Simulation summary

barium strontium aluminum oxide (BaSrAl$_{4}$O$_{8}$) (P2$_{1}$) by derived from diffusion Monte Carlo on cohesion (with LDA's fixed nodes) and from the RPA on formation and cohesion (on r2SCAN's orbitals) → RPA underestimation of the cohesive energy 0.27 eV per atom